DFT results

HSE predicts that the point defect Ca$_{\mathrm{La}}$ in a-O$_{0.6364}$La$_{0.1818}$Si$_{0.1818}$ (remark: this method failed its lab check; a learned potential made the glass; the carrier often lies away from the defect) has a SD of the (0/-1) level above E$_{V}$ over sites of 0.24 eV. r2SCAN+rVV10 gives Ti3Te7 (R-3m) a calculated density of 6.15 g/cm³, an E$_{hull}$ (compound itself excluded from the hull) of 93 meV atom⁻¹, an E$_{coh}$ per atom of 3.88 eV atom⁻¹ and a total DOS at the Fermi energy of 0.69 per eV per atom. HSE predicts that LiAlGe (F-43m) has an optical permittivity ε$_{opt}$ of 13.5, a refractive index n of 3.67, a Δn of 0.000, a reflectivity below the band gap of 0.327 and an electronic polarizability volume of 10.2 Å³ per formula unit. r2SCAN with HSE06 band edges gives the point defect V$_{\mathrm{Cs}}$ in tetragonal cesium zinc hydride Cs$_{3}$ZnH$_{5}$ (I4/mcm) (site 8h at 0.18 0.68 0, in equilibrium with the phases into which the crystal would decompose) (remark: further charges may be stable) a defect formation enthalpy with the Fermi energy at midgap of 1.54 eV. MACE-MPA-0 (machine-learned potential) predicts that tetragonal Sr$_{2}$Ca$_{2}$Ru$_{4}$SiGe$_{3}$ (I4mm) has a lowest ω$_{opt}$(Γ) (< 0 if imaginary) of 90.51 cm⁻¹. HSE predicts that B2O3 (Aea2) has a magnetization M of 0.00 μB/atom. GGA-PBEsol gives LaTiSiGe2 (I-4m2) (on the lattice of LaTiAlGe2) a ρλ along the c-axis of 13.52 10⁻¹⁶ Ω m². r²SCAN gives orthorhombic Hf$_{2}$NiPt intermetallic (Amm2) a Hf-5d N(E$_{F}$) per eV per Hf atom of 0.60, a Ni-3d N(E$_{F}$) per eV per Ni atom of 0.22 and a Pt-5d N(E$_{F}$) per eV per Pt atom of 0.10. r²SCAN gives monoclinic strontium indium fluoride SrIn$_{2}$F$_{8}$ (C2/m) a K/μ of 3.51, a v$_{l}$ of 5.02 km/s, a transverse acoustic velocity of 2.28 km/s, a mean acoustic wave velocity of 2.57 km/s, a Debye temperature T$_{D}$ of 333 K and a κ$_{min}$ of 1.0 W/(m·K). rev-vdW-DF2 predicts that hexagonal ScAu$_{5}$ intermetallic (P$\bar{6}$2m) has a ΔH$_{f}$ of -0.42 eV atom⁻¹. r²SCAN gives tetragonal Mg$_{3}$NiPd$_{2}$ intermetallic (P4/mmm) a Ni-3d N(E$_{F}$) per eV per Ni atom of 0.41 and a Pd-4d N(E$_{F}$) per eV per Pd atom of 0.18. r²SCAN gives Y3Mg3PdPt2 (P-62m) an unscreened Drude ħω_p of 3.45 eV, an unscreened plasma energy (minimum over polarisation directions) of 2.90 eV, an energy of the lowest plasmon mode of 12.02 eV, a −Re(ε)/Im(ε) at a wavelength of 633 nm of 0.29, a solar absorptivity of the opaque material of 37 % and a T$_{vis}$ of a 10 nm film of 29 %. GGA-PBEsol predicts that scheelite-type BaWO4 (I41/a) (at 3 GPa) has a calculated energy band gap of 4.68 eV. r2SCAN with spin–orbit coupling gives holes in monoclinic BaV$_{2}$O$_{6}$ (barium metavanadate) (C2/m) (remark: The holes are so heavy that they may hop rather than move in bands, which the calculation assumes) a Seebeck coefficient at 900 K and a carrier concentration of 1e+18 cm⁻³ of 895 μV K⁻¹, a Seebeck coefficient at 900 K and a carrier concentration of 1e+19 cm⁻³ of 697 μV K⁻¹, a Seebeck coefficient at 900 K and a carrier concentration of 1e+20 cm⁻³ of 499 μV K⁻¹ and a Seebeck coefficient at 900 K and a carrier concentration of 1e+21 cm⁻³ of 300 μV K⁻¹. r²SCAN gives trigonal potassium iridium telluride KIrTe$_{2}$ (P$\bar{3}$m1) an atomic volume of 28.2 Å3/atom. r2SCAN+rVV10 predicts that Bi4As3S (Pm) has an elastic constant C$_{44}$ of 20.3 GPa, an elastic constant C$_{55}$ of 25.1 GPa, an elastic constant C$_{66}$ of 14.4 GPa, an elastic constant C$_{15}$ of -18.6 GPa, an elastic constant C$_{25}$ of 19.7 GPa and an elastic constant C$_{35}$ of -3.0 GPa. r2SCAN+rVV10 predicts that orthorhombic barium manganese zirconium selenide Ba$_{2}$MnZrSe$_{5}$ (Cmc2$_{1}$) (at 300 K) has a wavenumber below which modes carry 50% of the heat in a polycrystal with 100 nm grains of 40 cm⁻¹ and a wavenumber below which modes carry 90% of the heat in a polycrystal with 100 nm grains of 100 cm⁻¹. r2SCAN+rVV10 predicts that the (101) face of tetragonal ordered In$_{0.5}$Ga$_{0.5}$Bi (I$\bar{4}$2d) (terminated by a half layer of Bi, with In beneath) has a mean of the two principal surface stresses (tension positive) of 0.9 N/m. r²SCAN gives rhombohedral barium iridium niobium oxide Ba$_{4}$Ir$_{3}$NbO$_{12}$ (R$\bar{3}$m) an average phonon frequency of the Ba atoms of 98 cm⁻¹, an average phonon frequency of the Ir atoms of 194 cm⁻¹, an average phonon frequency of the Nb atoms of 253 cm⁻¹ and an average phonon frequency of the O atoms of 419 cm⁻¹. r²SCAN gives the (110) surface of Heusler Co2MnSb (Fm-3m) a γ$_{surf}$ of 1.60 J/m2. r²SCAN predicts that orthorhombic magnesium zinc sulfide MgZn$_{2}$S$_{3}$ (Cmc2$_{1}$) has an average on-site force constant of Mg of 113 N/m, an average on-site force constant of Zn of 109 N/m and an average on-site force constant of S of 145 N/m. r²SCAN predicts that WAlS4 (C2/m) has a ΔH$_{f}$ of -0.80 eV atom⁻¹. r2SCAN+rVV10 predicts that the (116) face of tetragonal MnSn$_{4}$ intermetallic (I4/mmm) has a γ$_{surf}$ of 0.81 J/m2. HSE gives monoclinic C$_{18}$H$_{18}$O$_{5}$ (C2) a calculated direct gap E$_{g}$^dir of 4.01 eV and a bandgap calculated with spin–orbit coupling (SOC) of 3.79 eV.